DFT results

Compound; Symmetry; Functional; Remark; Result
ZnSnP14; Pnma; r²SCAN+SOC; The undoped crystal's own electrons and holes change the coefficient by 10 μV/K or more up to 10¹⁸ per cm³ at 900 K, and the second set's often at heavier doping and lower temperature too. Those values hang on the gap, and on giving electrons and holes the same relaxation time. r2SCAN usually makes a gap too narrow. In the DFT code and without spin-orbit coupling, HSE06 gives these bands a gap of 1.88 eV; undoped conductivity σ divided by scattering time τ at 900 K 0.0018 ×10¹⁸ per Ω m s
tetragonal AlGaCu2Te4; #121; HSE06+SOC; -; "undoped conductivity σ divided by scattering time τ at 600 K 0.00079 ×10¹⁸ per Ω m s; undoped conductivity σ divided by scattering time τ at 900 K 0.027 ×10¹⁸ per Ω m s"